First-principles data

isotropic Eliashberg theory in r²SCAN run on CoCuSi₄ [#166], spin-orbit: if heavy finished: superconducting T_c within the isotropic approximation to Eliashberg theory = 0.5 K
isotropic Eliashberg theory in r²SCAN run on AlTi₄N₅ [#166], spin-orbit: if heavy finished: superconducting T_c within the isotropic approximation to Eliashberg theory = 8.9 K